Task: estimate the r2SCAN+rVV10 result for ordered Sn0.125Ge0.875 (P-43m, no. 215).
Answer: magnetic moment 0.00 μB per atom

Q: What does DFT-r2SCAN give for CsBi(CO3)2 (C2/c, no. 15)?
A: The shortest C–O distance is 1.24 Å, the shortest Bi–O distance is 2.34 Å and the shortest Cs–O distance is 3.02 Å.

Q: What does DFT-r2SCAN give for V5Mn4Ir (P4/mmm, no. 123)?
A: The imaginary part of the dielectric constant due to interband transitions at 3 eV is 22 and the imaginary part of the dielectric constant due to interband transitions at 5 eV is 11.

Task: estimate the DFT-r2SCAN result for Hf3TiBi2As2 (P-3m1, no. 164) (P-3m1-type order, 50% pairs of dissimilar atoms).
Answer: electronic DOS in a window of about ±0.4 eV centered on the Fermi energy 0.351 states/eV per atom and energy relative to the P3m1 ordering 0.020 meV per atom

Q: What does r2SCAN with HSE06 band edges give for the point defect F_O in ordered Sr0.2Ca0.8O (C2/m, no. 12) (4i position, fractional coordinates 0.4, 0, 0.11) (remark: further charges may be stable)?
A: The E(0/+1) - E_VBM is 5.13 eV and the E_CBM - E(0/+1) is 0.03 eV.

Q: What does r2SCAN+D3(BJ) give for SiGe3Te4I4 (P1, no. 1)?
A: The electron effective mass is 0.14 m0.

Task: estimate the DFT (LDA) result for HgAlInS2Te2 (C2, no. 5).
Answer: directionally averaged hole effective mass (harmonic mean) 0.262 m0

Q: What does r2SCAN+SOC give for AgMg2InSe4 (I-42m, no. 121)?
A: The undoped thermopower at 900 K with ∇T along a is -736 μV K⁻¹ and the undoped thermopower at 900 K with ∇T along c is -778 μV K⁻¹.

Q: What does PBEsol+D3 give for K4NaLiB2P4 (Cm, no. 8)?
A: The electron effective mass is 0.88 m0.

Task: estimate the HSE06+BSE result for Y2TaVO8 (I-4m2, no. 119).
Answer: ground-state direct-exciton binding energy 1.663 eV, EX (lowest bright state) 3.753 eV and BSE refractive index at 589 nm 2.049

Q: What does optB88-vdW give for Ga6N2P2BiSb (P1) (remark: doubtful: it includes the strain energy of another functional's geometry)?
A: The E_form is -0.14 eV atom⁻¹.

Task: estimate the MACE-MPA-0 (machine-learned potential) result for InGa2B2As5 (R3m, no. 160).
Answer: Voigt–Reuss–Hill shear modulus 28.52 GPa, isotropic Young's modulus in the Voigt–Reuss–Hill (VRH) scheme 74.96 GPa, stiffness matrix element C11 104.4 GPa, stiffness matrix element C12 46.87 GPa, stiffness matrix element C13 44.90 GPa and stiffness matrix element C33 124.1 GPa

Task: estimate the DFT-r2SCAN result for NiAlSi (P-62m, no. 189).
Answer: average volume per atom 12.7 Å^3/atom

Task: estimate the DFT-r2SCAN result for RhIrO4 (I4_1md, no. 109).
Answer: resistivity–mean free path product along the worst axis 14.4 ×10⁻¹⁶ Ω m²

Task: estimate the r2SCAN+SOC result for conduction electrons in Li3Zn2SbO6 (C2/m, no. 12).
Answer: thermoelectric power at 600 K and a carrier density of 1e+18 cm⁻³ -475 μV K⁻¹, thermoelectric power at 600 K and a carrier density of 1e+19 cm⁻³ -280 μV K⁻¹ and thermoelectric power at 600 K and a carrier density of 1e+20 cm⁻³ -112 μV K⁻¹

Q: What does r2SCAN+rVV10 give for KTlZn2Cl8 (C2/m, no. 12)?
A: The conduction-band effective mass along b is 0.68 m0, the conduction-band effective mass along the [101] axis is 2.2 m0 and the electron effective mass at 7° from [10−1] is 3.0 m0.